First-principles data

r²SCAN predicts that Rh5AuZn6 [Immm, #71] has a states at the Fermi level of 0.37 per eV per atom.
r²SCAN gives PuIr2Si2 [P4/nmm, #129] a states at the Fermi level of 0.78 per eV per atom.
r²SCAN predicts that Sc3TiPt4 [I4/mmm] has a states at the Fermi level of 0.76 per eV per atom.
r²SCAN predicts that YRu [P6_3/mmc, #194] has a states at the Fermi level of 0.39 per eV per atom.
r2SCAN+rVV10 predicts that ZrTe2 [P6_3mc, #186] has a states at the Fermi level of 0.22 per eV per atom.
r²SCAN gives Ba3Au2Sn4 [C2/m, #12] a states at the Fermi level of 0.51 per eV per atom.
r²SCAN predicts that La2YS3 [I4/mmm, #139] has a states at the Fermi level of 0.54 per eV per atom.
r²SCAN gives K4(O2)3 [Cc] a states at the Fermi level of 0.43 per eV per atom.
r²SCAN predicts that Ti4RhIr [C2/m] has a states at the Fermi level of 0.39 per eV per atom.
r²SCAN predicts that MoPd2Ge3 [Pmc2_1, #26] has a states at the Fermi level of 0.29 per eV per atom.
r²SCAN gives Y2Co2IrB6 [Cmmm, #65] a states at the Fermi level of 0.38 per eV per atom.
r2SCAN+rVV10 predicts that Y6Au2TeSe3 [C2/m] has a states at the Fermi level of 0.40 per eV per atom.
r²SCAN predicts that Zr2AuC [Cmcm, #63] has a states at the Fermi level of 0.61 per eV per atom.
r²SCAN predicts that Hf4ZrMo [C2/m, #12] has a states at the Fermi level of 1.09 per eV per atom.
r²SCAN gives Hf2MnAl3 [R-3m, #166] a states at the Fermi level of 0.67 per eV per atom.
r²SCAN gives NbZn [P4/mmm, #123] a states at the Fermi level of 0.43 per eV per atom.
r²SCAN gives NaPb3 [Pm-3m] a states at the Fermi level of 0.63 per eV per atom.
r²SCAN predicts that Pd5CuIn2 [Pbam] has a states at the Fermi level of 0.29 per eV per atom.
r2SCAN+rVV10 predicts that MnTe2 [R-3m] has a states at the Fermi level of 0.45 per eV per atom.
r²SCAN gives V2MnPd8 [C2/m, #12] a states at the Fermi level of 0.62 per eV per atom.
r²SCAN gives NbRh4Ga5 [P4/mmm, #123] a states at the Fermi level of 0.30 per eV per atom.
r²SCAN gives TiPd9Sn2 [P4/mmm] a states at the Fermi level of 0.20 per eV per atom.
r2SCAN+rVV10 gives Sr2CuSbP [Cmc2_1, #36] a states at the Fermi level of 0.36 per eV per atom.
r²SCAN gives MgZrPt2Zn2 [P-3m1, #164] a states at the Fermi level of 0.53 per eV per atom.
r²SCAN gives Y3RhSn2 [Pnma, #62] a states at the Fermi level of 0.40 per eV per atom.
r²SCAN gives SrPt2Cd4 [P4_2/mnm, #136] a states at the Fermi level of 0.32 per eV per atom.
r²SCAN gives Fe2Pd5Pt [Pbam, #55] a states at the Fermi level of 0.51 per eV per atom.
r²SCAN gives Ag2ZrAl [Fm-3m, #225] a states at the Fermi level of 0.33 per eV per atom.
r²SCAN predicts that MgCu5 [R32, #155] has a states at the Fermi level of 0.29 per eV per atom.
r²SCAN gives ZrMnFe [Amm2, #38] a states at the Fermi level of 0.60 per eV per atom.
r²SCAN predicts that La2Y2Au3 [I2_13, #199] has a states at the Fermi level of 0.99 per eV per atom.
r²SCAN gives Hf2Ni3As3 [Pnma, #62] a states at the Fermi level of 0.47 per eV per atom.